Simulation summary

Task: estimate the r2SCAN+rVV10 result for KBiGeS4 [No. 14].
Answer: nearest-neighbour bond length d(Ge–S) 2.19 Å, nearest-neighbour bond length d(Bi–S) 2.74 Å and nearest-neighbour bond length d(K–S) 3.18 Å

Task: estimate the r2SCAN+rVV10 result for non-crystalline B61C31N8 (1.539 g/cc) (remark: a learned potential made the glass; this method failed its lab check; its conductivities tend to be low).
Answer: κAF(300 K) 1.13 W/mK and thermal diffusivity D at T = 300 K 0.696 mm²/s